First-principles data

Compound & Symmetry & System & Functional & Remark & Result \\
\hline
La$_3$N$_2$S & P-3m1 & - & DFT-r2SCAN & - & net spin moment 0.0 μ_B/atom \\
NiInGa & F-43m & - & DFT-r2SCAN & - & lightness in the CIE L*a*b* color space 74; CIELAB a* 10; colour coordinate b* -14; colour coordinate C* (CIELAB) 17 \\
RbBePO4 & Pna21 & - & DFT-r2SCAN & - & unsigned quadrupole coupling constant (QCC) of Be 0.106 MHz; highest pure quadrupole resonance frequency of beryllium 0.058 MHz; principal component of the electric field gradient at the phosphorus site 0.52 ×10²¹ V/m²; (V$_{xx}$ − V$_{yy}$)/V$_{zz}$ at the P site 0.29 \\
C14 Ti$_2$Ni$_3$Si & - & - & DFT-r2SCAN & - & net spin moment 0.3 μ_B/atom \\
Mg$_2$Co$_3$As & R-3m & - & DFT-r2SCAN & - & shear modulus of elasticity 73.8 GPa; modulus of elasticity 184 GPa; ν 0.24; density 6.11 g/cm³; bulk modulus 119 GPa; universal anisotropy index (5G_V/G$_R$ + K$_V$/K$_R$ − 6) 0.32 \\
Cr(100)/KN$_3$(001) & - & - & r²SCAN+rVV10 with HSE06 band edges & this method failed a lab check: a barrier's change between two metals on one substrate & Schottky barrier height for electrons 2.41 eV; Schottky barrier height for holes 3.11 eV \\
K$_2$BiHCl$_6$ & P1 & - & r²SCAN+rVV10 & - & electron DOS effective mass 4.1 m₀; effective DOS N$_c$ (T = 300 K) 2.1e+20 cm⁻³; E$_{CB2}$ − E$_{CB1}$ 0.47 eV; m$_h$* 5.8 m₀; hole DOS effective mass 6.7 m₀; N$_v$ at 300 K 4.3e+20 cm⁻³ \\
CaAl$_2$Si$_6$O$_{16}$·5H$_2$O & P2$_1$ & - & DFT-r2SCAN & - & 3p orbital population per Al atom (occupied states) 0.7; occupied Al 3p band center relative to the valence band maximum -3.23 eV; 1s orbital population per H atom (occupied states) 0.3; occupied H 1s band center relative to the valence band maximum -6.05 eV; 3p orbital population per Si atom (occupied states) 0.9; occupied Si 3p band center relative to the valence band maximum -4.32 eV \\
Al$_3$NP$_2$ & P-4m2 & uniaxial [001] strain of -1.5% & DFT-r2SCAN & - & lowest zone-centre optic mode frequency (negative when imaginary) 103.1 cm^-1; directionally averaged lattice thermal conductivity κ$_L$ at 300 K 33.48 W/(m·K); lattice thermal conductivity κ$_⊥$ (normal to c) at 300 K 38.37 W/(m·K); phonon thermal conductivity along the c-axis at 300 K 23.68 W/(m·K); average κ$_L$ at 300 K (isotopically pure) 33.48 W/(m·K) \\
LaRuSi$_2$ & Cmcm & - & DFT-r2SCAN & - & density 6.40 g/cm³; decomposition energy (negative if stable) 7 meV atom⁻¹; E$_{coh}$ 5.77 eV/atom; N(E$_F$) 0.38 per eV per atom \\
TiSi$_2$O$_6$ & C2/c & temperature: 600 K & DFT-r2SCAN & - & frequency ω at which the normalized cumulative κ$_L$ of 100 nm grains reaches 50% 123 cm^-1; frequency ω at which the normalized cumulative κ$_L$ of 100 nm grains reaches 90% 556 cm^-1 \\
InCSO$_3$F$_3$ & P-1 & - & r²SCAN+rVV10 & - & electron DOS effective mass 2.3 m₀; effective DOS N$_c$ (T = 300 K) 9e+19 cm⁻³; E$_{CB2}$ − E$_{CB1}$ 0.01 eV; m$_h$* 5.8 m₀; hole DOS effective mass 5.6 m₀; N$_v$ at 300 K 3.3e+20 cm⁻³ \\
rankinite (tricalcium disilicate) & - & temperature: 600 K & DFT-r2SCAN & - & κ$_{ph}$ 1.3 W/(m·K); κ$_L$ (isotopically pure) 1.3 W/(m·K); polycrystalline lattice thermal conductivity (100 nm grain size) 1.3 W/(m·K); lattice thermal diffusivity (D$_{lat}$) 0.47 mm²/s; C$_V$ per unit volume 2.76 MJ/(m³ K); heat-capacity-weighted anharmonic linewidth (% of frequency) 7.9 \\
Na$_3$La$_2$(BO$_3$)$_3$ & Amm2 & - & DFT-r2SCAN & - & d$_{NN}$(B–O) 1.36 Å; d$_{NN}$(Na–O) 2.35 Å; d$_{NN}$(La–O) 2.42 Å \\
TlGeS$_2$ & Pnma & - & r²SCAN+rVV10 shifted to the HSE06 gap & - & static index of refraction (electronic only) 2.71; high-frequency dielectric constant ε$_∞$ 7.35; n at 589 nm 3.01; birefringence in the long-wavelength limit 0.132; optical birefringence at 589 nm 0.252; direct absorption edge (α = 1 μm⁻¹) 2.38 eV \\
Zr$_2$TiRu$_3$ & P4/mmm & - & DFT-r2SCAN & - & principal component of the electric field gradient at the zirconium site -0.12 ×10²¹ V/m²; (V$_{xx}$ − V$_{yy}$)/V$_{zz}$ at the Zr site 0.00; unsigned quadrupole coupling constant (QCC) of Zr 0.516 MHz; highest pure quadrupole resonance frequency of zirconium 0.155 MHz; principal component of the electric field gradient at the titanium site -0.68 ×10²¹ V/m²; (V$_{xx}$ − V$_{yy}$)/V$_{zz}$ at the Ti site 0.00 \\
Mg3NiAl3Si2 & P-62m & - & DFT-r2SCAN & - & 3d orbital population per Ni atom (occupied states) 9.0; normalized first moment of the occupied Ni 3d projected density of states about E$_F$ -2.20 eV; 3p orbital population per Al atom (occupied states) 2.6; normalized first moment of the occupied Al 3p projected density of states about E$_F$ -3.91 eV; 3p orbital population per Si atom (occupied states) 3.7; normalized first moment of the occupied Si 3p projected density of states about E$_F$ -2.99 eV \\
chromium dinitride & P6$_3$/mmc & - & DFT-r2SCAN & - & net spin moment 0.0 μ_B/atom \\
NaLiGa2Te4 & I-4 & - & r²SCANh & - & net spin moment 0.0 μ_B/atom \\
Ta$_5$Nb$_6$Pt & Immm & - & DFT-r2SCAN & - & shear modulus of elasticity 52.1 GPa; modulus of elasticity 144 GPa; ν 0.38; density 13 g/cm³; bulk modulus 198 GPa; universal anisotropy index (5G_V/G$_R$ + K$_V$/K$_R$ − 6) 0.07 \\
La$_2$Zn$_5$Ge$_3$ & Ibam & - & DFT-r2SCAN & - & Drude plasma energy ħΩ_p 2.93 eV; root-mean-square Fermi velocity 5.09 ×10⁵ m/s; figure of merit ρ$_{0λ}$ 31.7 ×10⁻¹⁶ Ω m²; ħω_p,min 2.33 eV; ω$_p$,max 3.61 eV; figure of merit ρλ along the optimal transport axis 22.7 ×10⁻¹⁶ Ω m² \\
Im-3m W(110) on P63/mmc YSF(0001) & - & - & r²SCAN+rVV10 with HSE06 band edges & this method failed a lab check: a barrier's change between two metals on one substrate & Schottky barrier height for electrons 0.888 eV; Schottky barrier height for holes 2.64 eV \\
K3TaPoSe3 & R3m & - & r²SCAN+rVV10 & - & VB1–VB2 splitting 0.00 eV \\
Cs5Bi2Te5 & C2/m & - & r²SCAN+rVV10 & - & volume per atom 48 A^3/atom \\